GGA-PBE gives Mo3N2 (I4/mmm, No. 139) a magnetic moment of 0.00 μB/formula unit.
r²SCAN predicts that FeAuPdMn (I-4m2, No. 119) (remark: another spin order may be lower) has a net magnetic moment of 0.94 μB per formula unit.
r2SCAN+rVV10 gives Ca2SbCl (R-3m) a total spin moment of 0.00 μB/formula unit.
GGA-PBE predicts that RuNbO4 (Cmmm, No. 65) has a magnetic moment of 1.02 μB/formula unit.
r²SCAN predicts that VCo5Cu2 (I4/mmm) (remark: doubtful; another spin order may be lower) has a magnetic moment of 6.51 μB per formula unit.
GGA-PBE gives Ti2TaCo3Ge3 (Amm2, No. 38) (remark: another spin order may be lower) a net moment per formula unit of 1.53 μB.
r²SCAN gives AlCrF6 (R-3) a total spin moment of 3.00 μB per formula unit.
HSE predicts that GeSbAsO6 (P312) has a total magnetic moment of 0.00 μB per formula unit.
r²SCAN gives Mo2ZnN (P-3m1, No. 164) a net magnetisation per formula unit of 0.00 μB.
r2SCANh gives CdGa2GeN4 (I-4, No. 82) a total magnetization of 0.00 μB per formula unit.
r²SCAN predicts that GaTi2GeTe2 (P-4m2) has a magnetic moment of 0.00 μB/formula unit.
r²SCAN predicts that Ba3Zn2O5 (P4/mmm) has a total magnetic moment of 0.00 μB per formula unit.
HSEsol gives GdIn12Al3F24 (Fmmm, No. 69) (remark: the magnetic order is undecided) a total spin moment of 7.00 μB per formula unit.
GGA-PBE predicts that Y3Mn6Pb5 (Immm) (remark: another spin order may be lower) has a total magnetic moment of 15.55 μB/formula unit.
GGA-PBE predicts that Ti5MoSnB2 (Pm) has a net moment per formula unit of 0.00 μB.
r²SCAN gives ZrCuGe (Pnma, No. 62) a net magnetisation per formula unit of 0.00 μB.
PBE+U gives NbV3O8 (Cm, No. 8) (remark: other calculations of this phase find no net moment) a magnetic moment per formula unit of 4.00 μB.
r²SCAN gives K3NaBaW3O12 (Ia-3) a total spin moment of 0.00 μB/formula unit.
r²SCAN gives NiPd8Au2 (P-1, No. 2) a total spin moment per formula unit of 3.18 μB.
r²SCAN gives BaAgAs (P4/nmm) a total magnetic moment per formula unit of 0.00 μB.
r²SCAN gives Zr2O3S (P2_1, No. 4) a total spin moment of 0.00 μB per formula unit.
r²SCAN predicts that Au4CoSn2S7 (C2, No. 5) (remark: not the ground state) has a net moment of 3.00 μB/formula unit.
r²SCAN predicts that LiRhGeO4 (Imma, No. 74) has a total magnetization of 0.00 μB per formula unit.
r²SCAN predicts that Ir4As3 (Pnma) has a net moment per formula unit of 0.00 μB.